Simulation summary

Within r²SCAN+rVV10, C$_{17}$H$_{16}$BrNO$_3$S [P$\bar{1}$, triclinic] is found to have a n(C 2p) per atom summed over filled states of 2.8, a VBM-referenced center of mass of the occupied C 2p partial DOS of -5.13 eV, a n(H 1s) per atom summed over filled states of 0.7, a VBM-referenced center of mass of the occupied H 1s partial DOS of -5.80 eV, a n(O 2p) per atom summed over filled states of 4.7 and a VBM-referenced center of mass of the occupied O 2p partial DOS of -4.09 eV.